Calculated properties

glassy Ti$_{0.79}$Pb$_{0.21}$O$_{1.79}$ was studied in r2SCAN+rVV10 (remark: a learned potential made the glass), where its vibrational entropy S$_{vib}$ at 300 K equals 2.44 k_B per atom and its zero-point energy equals 68.9 meV per atom.
glassy Zr$_{0.44}$Hf$_{0.25}$Ti$_{0.25}$Ta$_{0.06}$O$_{2.03}$ was studied in r2SCAN+rVV10 (remark: a learned potential made the glass), where its vibrational entropy S$_{vib}$ at 300 K equals 2.25 k_B per atom and its zero-point energy equals 70.3 meV per atom.
Within DFT (r2SCAN), melt-quenched amorphous Ni$_{0.5}$W$_{0.24}$Ir$_{0.14}$B$_{0.12}$ (remark: a learned potential made the glass) is found to have a vibrational entropy S$_{vib}$ at 300 K of 3.70 k_B per atom and a zero-point energy of 39.2 meV per atom.
glassy Ge$_{0.39}$Se$_{0.61}$ was studied in r2SCAN+rVV10 (remark: a learned potential made the glass), where its vibrational entropy S$_{vib}$ at 300 K equals 4.79 k_B per atom and its zero-point energy equals 27.6 meV per atom.